We ran HSE06 + spin-orbit coupling on electrons in Ca2AlTaO6 [P21/c] and found that its Seebeck coefficient at 300 K (doping 1e+18 per cm³) is -571 μV/K, its Seebeck coefficient at 300 K (doping 1e+19 per cm³) is -375 μV/K, its Seebeck coefficient at 300 K (doping 1e+20 per cm³) is -199 μV/K and its Seebeck coefficient at 300 K (doping 1e+21 per cm³) is -82 μV/K.
We ran r²SCAN + spin-orbit coupling on valence-band holes in Ge$_{2}$ON$_{2}$ [Cmc2$_{1}$, No. 36] and found that its Seebeck coefficient at 300 K (doping 1e+18 per cm³) is 649 μV/K, its Seebeck coefficient at 300 K (doping 1e+19 per cm³) is 451 μV/K, its Seebeck coefficient at 300 K (doping 1e+20 per cm³) is 263 μV/K and its Seebeck coefficient at 300 K (doping 1e+21 per cm³) is 118 μV/K.